[r2SCAN+rVV10] Sb₂SnSr₂ [P4/mbm]: ΔE_hull = 110 meV/atom, cohesive energy = 3.42 eV/atom, total DOS at the Fermi energy = 0.51 per eV per atom, unenhanced Sommerfeld coefficient γ = 6.00 mJ/(mol K²), mass per unit volume = 5.53 g/cm^3, formation energy with SOC = -0.836 eV/atom
[PBEsol+DMFT] Ni₄Pt₅(110) surface [I4/mmm], slab thickness = 11.3 Å: γel = 75.006 mJ/(mol K²)